formula & symmetry & case & observed & functional & remark & result \\
\hline
AgAuTa$_6$ & Pm$\bar{3}$, No. 200 & - & - & PET-MAD-S 1.6 (machine-learned potential) & without LO-TO splitting & ω$_{max}$(Γ) 237 cm-1 \\
La$_2$O$_3$–HfO$_2$ glass (38.9 mol% La$_2$O$_3$, 61.1 mol% HfO$_2$) & - & - & - & DFT-r2SCAN & a learned potential made the glass & DC dielectric constant 22.233 \\
CuBe4 & R-3m & - & - & DFT-r2SCAN & - & magnetization M 0.0 Bohr magnetons per atom \\
Mg3Zn2In2 & C2/m & - & - & DFT-r2SCAN & - & C46 -4.7 GPa \\
Zr & Fm-3m & neutral Zr vacancy, 27-atom cell, from the pure elements & Zr (β (bcc), Im-3m): vacancy formation energy 1.75 eV & HISS & doubtful: it includes the strain energy of another functional's geometry & formation enthalpy 2.2 eV \\
Ca2Al3Ga5 & Amm2 & - & - & DFT-PBEsol & - & volume per atom 20 Å3/atom \\
LaRuGe & P4/nmm & - & - & DFT-r2SCAN & - & phonon cutoff frequency 246 cm-1; first moment of the normalized phonon density of states 145 cm-1; equivalent Debye temperature for the first phonon frequency moment 278 K; maximum phonon gap 22 cm-1; ZPE 26.9 meV/atom; specific heat at constant volume at 298 K 0.228 J g⁻¹ K⁻¹ \\
C$_{17}$H$_{18}$N$_2$O$_3$ & P$\bar{1}$, No. 2 & - & - & r²SCAN+rVV10 & - & energy separation between the two highest valence bands 0.20 eV \\
NbNiSi & Imma & - & - & HISS & - & computed bandgap energy 0.0 eV \\
Ba$_2$In$_5$Zn$_3$ & P$\bar{4}$m2, No. 115 & - & - & DFT-r2SCAN & - & ω$_p$ 4.50 eV; RMS Fermi velocity 7.24 ×10⁵ m/s; resistivity–mean free path product (ρλ) 18.9 ×10⁻¹⁶ Ω m²; ω$_p$,min 3.70 eV; maximum Drude plasma frequency 4.85 eV; ρλ product along the best axis 15.8 ×10⁻¹⁶ Ω m² \\
Sr2Mg2P3 & C2/m & at 300 K & - & DFT-r2SCAN & - & phonon frequency below which 50% of the heat is carried for a grain size of 100 nm 68 cm-1; phonon frequency below which 90% of the heat is carried for a grain size of 100 nm 187 cm-1 \\
S$_{44.7}$Te$_{32.3}$Ge$_{23}$ glass & - & - & - & a learned potential & - & ρ 3.775 g/cm³; atomic density 31.443 atoms/nm³; average coordination number 2.518 \\
ordered Zr$_{1.5}$Ti$_{0.5}$In & Cmmm, No. 65 & - & - & DFT-r2SCAN & - & Im ε$_{inter}$ at ħω = 3 eV 16; Im ε$_{inter}$ at ħω = 5 eV 9.5 \\
Ba5Y8Zn4O21 & I4/m & - & - & DFT-r2SCAN & - & volume per atom 14 Å3/atom \\
P-4m2 AlInP2(100) [zincblende (110)] on P-3m1 Mg3Sb2(0001) & - & - & - & r²SCAN+rVV10 & - & interface separation energy 1.04 J/m²; shortest interatomic distance across the interface 2.48 Å; interface dipole 1.43 eV \\
O$_4$PbSr$_3$ & Amm2, No. 38 & - & - & r²SCAN+rVV10+SOC & - & computed bandgap energy 1.6 eV \\